First-principles data

## Cs2GeSe3 (C2/m), Sb substituting for Se (site 1 of 3), 1 in 18
HSE06 results
lattice constant a: 14.67 Å
lattice parameter b: 7.562 Å
c: 10.67 Å
average of the 2 shortest interatomic distances from the doping site: 2.634 Å
volume change per atom: 1.479 %

## cubic GaSe8V4, (110) facet, outermost layer Se, subsurface Se and V
r²SCAN results
direction-averaged surface stress (tensile positive): -0.1 N/m

## L10 NbIr(110)/cubic GeTe(110) interface
r2SCAN+rVV10 with HSE06 band edges results
remark: this method failed a lab check: a barrier's change between two metals on one substrate
electron Schottky barrier: 0.22 eV
hole Schottky barrier: 0.06 eV

## BaGaMg2Pt (P4/mmm)
r²SCAN results
per-atom electron population of the occupied Ga(4p) states: 2.9
centre of gravity of the occupied Ga 4p states with respect to the Fermi energy: -2.55 eV

## Ba3P4Zn2 (C2/m), 600 K
r2SCAN+rVV10 results
κ_lat: 1.2 W m-1 K-1
isotopically pure lattice thermal conductivity: 1.2 W m-1 K-1
lattice thermal conductivity at a grain size of 100 nm: 0.95 W m-1 K-1
lattice thermal diffusivity: 0.73 mm²/s
volumetric heat capacity at constant volume: 1.60 MJ/(m³ K)
heat-capacity-weighted phonon–phonon linewidth in per cent of frequency: 6.0

## perovskite CaCsF3, F interstitial (F_i)
HSE06 results
(+1/0) thermodynamic transition level above the valence band edge: 0.27 eV
(+1/0) thermodynamic transition level below the conduction band edge: 8.97 eV
(0/-1) thermodynamic transition level above the valence band edge: 2.65 eV
(0/-1) thermodynamic transition level below the conduction band edge: 6.59 eV

## B2Ba2MnO6 (C2/m)
r2SCAN+U results
fractional change in magnetic moment per fractional change in volume: 0.03
incompressibility K: 78.9 GPa

## La3SiZn (P-1)
r²SCAN results
single-crystal elastic constant C45: -2.8 GPa
single-crystal elastic constant C46: 3.4 GPa
single-crystal elastic constant C56: 10.2 GPa

## As2MgO8Zn2 (P21/c), As-site vacancy (V_As)
r2SCAN with HSE06 band edges results
(+3/+2) thermodynamic transition level above the valence band edge: 0.04 eV
(+3/+2) thermodynamic transition level below the conduction band edge: 4.84 eV
(+2/+1) thermodynamic transition level above the valence band edge: 1.96 eV
(+2/+1) thermodynamic transition level below the conduction band edge: 2.93 eV
(+1/0) thermodynamic transition level above the valence band edge: 1.98 eV
(+1/0) thermodynamic transition level below the conduction band edge: 2.91 eV

## Sr2Ir3PtGa4 (P-4m2)
r²SCAN results
plasma frequency: 3.83 eV
Fermi-surface rms average of v_F: 5.37 ×10⁵ m/s
ρλ: 18.6 ×10⁻¹⁶ Ω m²
lowest plasma frequency ω_p: 3.09 eV
maximum plasma frequency: 4.15 eV
best-axis ρλ: 15.6 ×10⁻¹⁶ Ω m²

## Sr2ScVO6 (Fm-3m)
r2SCAN shifted to the HSE06 gap results
static refractive index n(0): 2.30
high-frequency dielectric constant: 5.27
n(589 nm): 2.45
energy at which direct absorption first reaches 1 per micrometre: 3.07 eV
computed absorption onset relative to the band gap: 0.40 eV
energy at which direct absorption first reaches 10 per micrometre: 3.29 eV

## Ag2CLa6 (P21/c)
r²SCAN results
ρλ along the worst axis: 39.5 ×10⁻¹⁶ Ω m²

## O4PV (P63mc)
r2SCAN+U results
first-neighbor distance r(P–O): 1.52 Å
first-neighbor distance r(V–O): 1.87 Å

## Al2CoNi (P4/mmm)
r2SCAN+rVV10 results
enthalpy of formation: -0.6 eV/atom

## Ge2InLa6 (Immm)
r²SCAN results
saturation magnetic polarisation J_s: 0.038 T
spin polarization P at the Fermi energy: 10 %

## K2O2 (Cmce)
r²SCAN results
single-crystal elastic constant C11: 70.7 GPa
single-crystal elastic constant C12: 24.7 GPa
single-crystal elastic constant C13: 27.4 GPa
single-crystal elastic constant C22: 54.6 GPa
single-crystal elastic constant C23: 29.1 GPa
single-crystal elastic constant C33: 50.4 GPa

## InMg3Sn4Sr2 (P-4m2)
r²SCAN results
plasma frequency: 4.30 eV
Fermi-surface rms average of v_F: 10.3 ×10⁵ m/s
ρλ: 31.6 ×10⁻¹⁶ Ω m²
lowest plasma frequency ω_p: 0.51 eV
maximum plasma frequency: 5.25 eV
best-axis ρλ: 21.3 ×10⁻¹⁶ Ω m²

## O7ReY3 (C2221)
r2SCAN and HSE06 results
single-crystal elastic constant C44: 94.7 GPa
single-crystal elastic constant C55: 82.4 GPa
single-crystal elastic constant C66: 68.7 GPa

## IrPTe (Pca21)
HSE06 results
computed E_g^dir: 2.08 eV

## Cd5In5Mg2 (C2/m)
r2SCAN with the coupling to phonons results
electronic heat capacity coefficient γ_el (r2SCAN functional): 17.89 mJ/(mol K²)

## As3Ga6P2Sb (Cm), uniaxial [001] strain of +1%
HSE06 results
computed VBM–CBM gap: 0.8 eV

## CuSiYb (P63/mmc)
r²SCAN results
net magnetic moment μ: 0.0 μB/atom

## Ba2InPt6Si (C2/m)
r²SCAN results
first-neighbor distance r(Pt–Si): 2.39 Å
first-neighbor distance r(Pt–In): 2.71 Å
first-neighbor distance r(Ba–Pt): 3.22 Å

## AlAs2Ga2P (Imm2), -1% isotropic strain within the (010) plane
GFN1-xTB (tight binding) results
average volume per atom: 22 Å³/atom